formula, symmetry, system, measured, method, remark, computed VBM–CBM gap [eV]
TiRu4Sn3, I4/mmm, -, -, hybrid DFT (HSE06), -, 0.00
monoclinic Sr2AmTaO6, No. 14, -, -, hybrid DFT (HSE06), -, 3.00
triclinic C11H11N3O7, No. 2, -, -, hybrid DFT (HSE06), -, 3.87
ω-columbium, No. 191, uniaxially strained by -1.5% along [1-100], "unstrained Nb (Im-3m): band gap 0 eV (a metal, no gap)", hybrid DFT (HSE06), -, 0.00
orthorhombic CsSr2TaO5, No. 71, -, -, hybrid DFT (HSE06), -, 4.94
cubic barium dysprosium niobate, No. 225, -, -, hybrid DFT (HSE06), 4f levels left out, 4.49
trigonal Nb3TeI7, No. 156, -, -, HSE12s, -, 1.16
Ba4YPt3O12, C2/m, -, -, hybrid DFT (HSE06), -, 0.00
orthorhombic cesium vanadium trioxide, No. 57, structure relaxed at the r²SCAN level, "optical gap 3.37 eV (powder, indirect transition, Tauc plot)", r2SCANh, -, 4.37
triclinic NiV5(PO4)6, No. 1, -, -, hybrid DFT (HSE06), -, 0.68
orthorhombic AgTlMnTe2, No. 22, under an applied pressure of 0.5 GPa, -, GW (G₀W₀@r2SCAN), -, 1.40
monoclinic RbBiGeS4, No. 14, r2SCAN+rVV10 optimized structure, RbBiGeS4 (monoclinic): band gap 2.23 eV, G₀W₀@r2SCAN, -, 2.96
Ga2Si2O7, C2/c, -, -, DD-r2SCANH with spin-orbit coupling, -, 8.01
triclinic (O2)FeF6, No. 2, -, -, hybrid DFT (HSE06), -, 2.79
monoclinic Sc2CoGe3, No. 8, -, -, DFT (r2SCAN), -, 0.00
CsScS2, P63/mmc, "(11-20) surface, 3.8 Å film", -, hybrid DFT (HSE06), -, 3.83